Simulation summary

Crystal	Space group	Theory	Unit cell volume [Å³]	Number of formula units Z
Cd1 Ni4 Sc1	F4̄3m, no. 216	DFT-LDA	301.9	4